A Si-on-Sb substitution (SiSb) in GaMg₂SbN₄ (space group Pmn2₁) was studied in r2SCAN with HSE06 band edges (remark: further charges may be stable), where its PL FWHM (300 K, electron capture, initial charge 0) equals 0.49 eV. GaTa₄C₂As (space group P6̄m2) was studied in r2SCAN, where its DOS(E_F) (with SOC) equals 0.28 per eV per atom. UNaBr₅ (space group C2/c) was studied in r2SCAN+U shifted to the HSE06 gap, where its refractive index n for 589 nm light polarised at 55° to the c axis equals 1.79, its index of refraction for b-polarized light (589 nm) equals 1.86 and its n (λ = 589 nm, E at 30° to a) equals 1.87. P63/mcm Hf5Ge3(10-10) on I41/amd HfSiO4(101) was studied in r2SCAN+rVV10, where its minimum distance across the interface d_min equals 2.24 Å and its interfacial dipole energy equals 1.84 eV. Within AM05, PbPd₂Mn (space group Fm3̄m) (biaxially strained by +2.4% in the (001) plane) is found to have a min. optical phonon freq. at Γ (imag. as negative) of 88.16 1/cm. Within r2SCAN, In₁₁Mg₁₈ (space group Cm) is found to have an electron population outside the atomic regions per formula unit of 0.77. Within r2SCAN+rVV10 with HSE06 band edges, Fd-3m Ge(110) on R-3c IrF3(10-14) is found to have a valence band offset ΔE_v (positive if lower in the substrate) of 0.78 eV and a conduction band offset ΔE_c (positive if lower in the substrate) of -1.78 eV. A neutral H interstitial in Hf6N5 (space group C2/m) (33-atom cell) was studied in r2SCAN, where its D(E) averaged from about 0.4 eV below to about 0.4 eV above E_F equals 0.324 states/eV per atom. Fe₃Mg₂Ge (space group P6₃/mmc) was studied in r2SCAN, where its 3d-projected local density of states at the Fermi level per eV per iron atom equals 0.66, its 4s-projected local density of states at the Fermi level per eV per germanium atom equals 0.017 and its 4p-projected local density of states at the Fermi level per eV per germanium atom equals 0.11. Within r2SCAN, the (102) surface of Mg2AuGa8 (space group P4/mmm) is found to have a work function φ of 4.01 eV. CuNi2Mn3(PO4)6 (space group P1) was studied in HSE06, where its calculated E_gap equals 0.87 eV. Electrons in Mg3HgTe4 (space group P-43m) was studied in r2SCAN + spin-orbit coupling, where its S (600 K, doping 1e+18 cm⁻³) equals -420 uV/K, its S (600 K, doping 1e+19 cm⁻³) equals -231 uV/K and its S (600 K, doping 1e+20 cm⁻³) equals -85 uV/K.